Calculated properties

Calculations on trigonal Ga3N2P [P3m1, trigonal] with PBEsol yield a unit cell volume (Z = 2) of 167.7 Å³.